First-principles data

We ran r2SCAN meta-GGA on monoclinic HfMoSn2S8 (#12) and found that its atomic volume is 23.1 A^3/atom.
When the N_i⁰ defect in hexagonal LaFe3Ge2 (#194) (36-atom cell) is calculated with HSE12 (remark: doubtful), the net magnetic moment of the simulation cell (spin only) is 49.26 μB.